Simulation summary

* β-Al0.25Ga1.75O3/β-Al0.75Ga1.25O3 on β-Al0.75Ga1.25O3(010): a dielectric-dependent hybrid+SOC (remark: this method failed a lab check: barrier for holes) valence band lineup (first layer measured from the second layer) -0.008 eV